Simulation summary

* Ni4ZrHf2Si4 (space group Immm, no. 71), C interstitial: r2SCAN meta-GGA C binding energy (one added atom) -2.30 eV, lattice volume expansion due to a single carbon interstitial 8.3 Å^3, total magnetic moment of the cell with one extra C atom relative to the pristine cell 0.00 Bohr magnetons